{"compound": "MgHg2CdSe4", "space_group": "I-42m", "method": "r2SCAN meta-GGA", "average electronic permittivity εel": 7.70, "mean static relative permittivity εs": 15.1, "mean polar optical phonon energy [meV]": 15, "mean phonon frequency [meV]": 16}
{"compound": "ZnCuYP2", "space_group": "P3m1, trigonal", "method": "r2SCAN meta-GGA", "average electronic permittivity εel": 15.59}